First-principles data

CdZnSeS (P3m1) by r2SCAN => rms vibrational amplitude of cadmium along a single axis at T = 298 K 0.137 Å, rms vibrational amplitude of zinc along a single axis at T = 298 K 0.119 Å, rms vibrational amplitude of selenium along a single axis at T = 298 K 0.120 Å, rms vibrational amplitude of sulfur along a single axis at T = 298 K 0.102 Å
tetragonal Zr₉S₂ (I4₁/amd, No. 141) by r2SCAN => rms vibrational amplitude of zirconium along a single axis at T = 298 K 0.076 Å, rms vibrational amplitude of sulfur along a single axis at T = 298 K 0.076 Å